According to DFT-PBEsol, beta′-MgAg (+2.4% biaxial strain in (110), no Poisson relaxation) has an average nearest-neighbor distance of 2.867 Å, a minimum first-shell distance around Mg of 2.867 Å and a distance from magnesium to the furthest atom in its first coordination sphere of 2.912 Å.
According to RPBE, CuAu-I GaAlAs₂ (biaxially strained by -1.2% in the (110) plane) has an E_strained − E_unstrained of 2.328 meV per atom and an average of the two in-plane principal stresses (tension taken as positive) of -1.301 GPa.
At the DFT-r2SCAN level, YCuSi (#187) shows a crystallographic density D_x of 5.31 g/cm³, a signed distance to the hull of all other phases (positive above) of 24 meV per atom, a cohesive energy per atom of 4.94 eV per atom and an electronic DOS g(E_F) of 0.51 per eV per atom.
At the rSCAN level, In₆AlGaSe₈ (#38) (keeping the In₆AlGaTe₈ lattice) (remark: doubtful) shows an effective mass of electrons of 0.45 m_e.
According to PBEsol, Ge: germanium with 3 O added, structure 901823 has an E − E_initial of -4.38 eV.
According to DFT-PBEsol, GaBP₂ (#115) (keeping the InBP₂ lattice) has a lowest q = 0 optical phonon frequency ν_opt (minus sign if imaginary) of 172.8 cm-1.
At the r2SCAN, averaged at 300 K level, tin selenide (SnSe) (#40) shows an average effective mass of holes of 0.30 m_e. Experiment gives SnSe (orthorhombic, Pnma) a hole mass of 0.15 m_e (density-of-states).
At the r2SCAN+rVV10 level, K₃Ta₃Si₂O₁₃ (#189) shows a crystallographic density D_x of 5.56 g/cm³, a signed distance to the hull of all other phases (positive above) of -8 meV per atom and a cohesive energy per atom of 6.57 eV per atom.
At the r2SCAN+D4 level, Au₄Br₃Cl (#44) shows a crystallographic density D_x of 8.04 g/cm³ and a signed distance to the hull of all other phases (positive above) of 15 meV per atom.
At the DFT-HSE06 level, Cs2NbO3F (Amm2) shows a calculated band gap of 3.80 eV.
According to DFT-PBE, rhombohedral lithium niobate (#161) has an a-axis length of 5.183 Å and a cell length c of 14.00 Å. As measured, it has a = 5.15, c = 13.864 Å (single crystal, 298 K, congruent composition).
According to DFT-PBEsol, TiSnTe (#129) has an ω_ln of 16.0 meV and a λ⟨ω²⟩ of 51 meV².